According to r2SCAN with spin–orbit coupling, delta-Ti3Hg in Pm-3m has an orbital moments (spins along a, Ti) of -0.003 μB.